1. chalcopyrite Ga2AsP (I-42d), electrons: r2SCAN+SOC thermopower at room temperature for a doping level of 1e+18 cm⁻³ -475 μV K⁻¹, thermopower at room temperature for a doping level of 1e+19 cm⁻³ -286 μV K⁻¹, thermopower at room temperature for a doping level of 1e+20 cm⁻³ -138 μV K⁻¹, thermopower at room temperature for a doping level of 1e+21 cm⁻³ -47 μV K⁻¹
2. Co$_5$Ni$_3$Pt$_7$ (#107): r2SCAN E$_f$ -0.12 eV per atom
3. C11H9FN2O2 (P-1): r2SCAN+rVV10 band gap pressure coefficient -96.3 meV/GPa, calculated bandgap volume deformation potential α$_V$ 1.46 eV, calculated change in the smallest direct energy gap per unit volumetric strain 1.46 eV, incompressibility K 15.2 GPa
4. Na3NdAc2Se6 (C2/m): r2SCAN+rVV10 mean atomic volume 29.0 Å³ per atom
5. AgSnVO$_5$ (#15): HSE06 calculated E$_g$ 2.80 eV
6. Ca$_2$Ag$_4$GaAl$_3$ (#115): r2SCAN E$_f$ -0.25 eV per atom
7. gamma-orthorhombic B, at 600 K: r2SCAN intragranular κ$_{lat}$ along the a axis (grain size 100 nm) 13 W/(m·K), lattice contribution to the thermal conductivity along b within one grain of size 100 nm 10 W/(m·K), lattice thermal conductivity κ$_L$ of an individual 100 nm crystallite along the c axis 7.7 W/(m·K)
8. HoHg(110) on top of CoSi$_2$(110): r2SCAN+rVV10 W$_{sep}$ 3.36 J/m², d$_{min}$ (film–substrate) 2.78 Å, Φ(film) − Φ(substrate) -1.23 eV
9. EuICl (#62): HSE06 calculated smallest direct gap 3.11 eV, calculated energy gap including spin-orbit interaction 2.83 eV
10. R-3m Bi2Se3(0001) on P63mc InN(0001)A: r2SCAN+rVV10 W$_{sep}$ 0.952 J/m², d$_{min}$ (film–substrate) 1.86 Å, dipole potential step across the interface 0.874 eV
11. Na$_2$SbB$_3$O$_8$ (#14): r2SCAN Sb 5s electron count per atom (filled states) 0.7, occupied Sb 5s band center relative to the valence band maximum -8.63 eV, Sb 5p electron count per atom (filled states) 1.1, occupied Sb 5p band center relative to the valence band maximum -5.31 eV, B 2p electron count per atom (filled states) 1.1, occupied B 2p band center relative to the valence band maximum -4.73 eV
12. MgSiTeO$_6$ (#163): r2SCAN ΔE(VB1–VB2) 0.00 eV
13. MgTi3N (Pm-3m): r2SCAN interband imaginary permittivity ε″ at 3 eV 18, interband imaginary permittivity ε″ at 5 eV 5.7
14. Sr2LaSb2 (P-3m1): r2SCAN+rVV10 d ln M/d ln V 0.94, incompressibility K 37.0 GPa
15. LaAu$_2$Bi (#194): r2SCAN+rVV10 reflectivity for light of wavelength 450 nm 50 %, reflectivity for light of wavelength 550 nm 47 %, reflectivity for light of wavelength 633 nm 55 %, reflectivity for light of wavelength 650 nm 56 %
16. Y2Ag2Te (P-6m2): HSEsol wavenumber of the lowest-lying optical phonon at the Brillouin zone centre (negative if imaginary) 44.02 cm^-1